First-principles data

Q: What does r2SCAN+D3(BJ) give for W2VSe6 (#8)?
A: The volume of the conventional unit cell is 363.6 Å³ and the number of atoms in the cell is 18.

Q: What does PET-OMat-S (machine-learned potential) give for ZrPt2Si3 (#26)?
A: The unit cell volume is 197.0 Å³ and the number of atoms in the cell is 12.

Q: What does HSE12s give for BeZnSnGeP4 (I-4)?
A: The volume of the unit cell is 318.5 Å³ and the number of formula units Z is 2.

Task: estimate the AM05+U result for InGeS (#129).
Answer: cell volume V 124.0 Å³, number of formula units Z 2 and volume per atom 20.66 Å³

Q: What does r2SCAN+U give for Mn8O10Cl3 (P1)?
A: The unit cell volume is 567.4 Å³ and the number of formula units Z is 2.

Task: estimate the PET-MAD-S 1.6 (machine-learned potential) result for Cd3Hg2ZnTe6 (P3m1).
Answer: cell volume V (Z = 1) 410.4 Å³

Task: estimate the Stillinger-Weber (force field) result for ZnCd5S4Te2 (#1).
Answer: unit cell volume (Z = 1) 319.8 Å³

Task: estimate the PBEsol result for Cd2SeO (#115).
Answer: unit cell volume 85.84 Å³, number of formula units Z 1 and volume per atom 21.46 Å³

Q: What does TPSS give for HfTa (P4/mmm)?
A: The volume of the unit cell is 39.72 Å³ and the number of formula units Z is 1.

Task: estimate the AM05 result for InAuO (P4/mmm).
Answer: volume of the conventional unit cell 51.60 Å³, number of atoms in the cell 3 and volume per atom 17.20 Å³

Task: estimate the PET-OMat-S (machine-learned potential) result for Rh3Pt (#221).
Answer: unit-cell volume 57.63 Å³, number of formula units Z 1 and volume per atom 14.41 Å³

Q: What does r2SCAN give for Zr3As2 (#62)?
A: The cell volume (20 atoms) is 404.2 Å³.

Q: What does r2SCAN give for K2AuI3Br2 (P-1)?
A: The unit cell volume (Z = 1) is 310.0 Å³ and the volume per atom is 38.75 Å³.

Q: What does rev-vdW-DF2 give for vanadium(IV) sulfide (VS2) (#164)?
A: The cell volume is 50.22 Å³ and the number of atoms in the cell is 3.

Q: What does r2SCAN give for CaZn3Ga2 (#65)?
A: The unit cell volume is 215.0 Å³ and the number of atoms in the cell is 12.

Q: What does vdW-DF give for LaGaH4F2 (#139)?
A: The unit-cell volume (Z = 2) is 288.4 Å³ and the volume per atom is 18.03 Å³.

Q: What does MACE-MPA-0 (machine-learned potential) give for Ca3ZrCAs2 (#187)?
A: The cell volume V (7 atoms) is 178.8 Å³.

Task: estimate the r2SCAN result for mercury gallium telluride (HgGa2Te4) (#36).
Answer: cell volume (Z = 4) 918.1 Å³

Task: estimate the vdW-DF2 result for MgHgSe2 (#156).
Answer: cell volume 125.0 Å³, number of atoms in the cell 4 and volume per atom 31.24 Å³

Q: What does PBEsol give for Ga2AlPAs2 (Imm2)?
A: The unit cell volume is 262.8 Å³ and the number of formula units Z is 2.

Q: What does PBEsol give for Ca2CuO4 (#139)?
A: The unit cell volume (14 atoms) is 160.9 Å³ and the volume per atom is 11.49 Å³.

Q: What does r2SCAN give for LiCdP7 (#150)?
A: The unit cell volume is 503.8 Å³ and the number of formula units Z is 2.

Q: What does r2SCAN give for ZrCo5NiGe6 (#35)?
A: The volume of the unit cell is 340.9 Å³, the number of formula units Z is 2 and the volume per atom is 13.11 Å³.

Q: What does r2SCAN give for CaLaZnAl (#216)?
A: The cell volume V is 422.2 Å³ and the number of formula units Z is 4.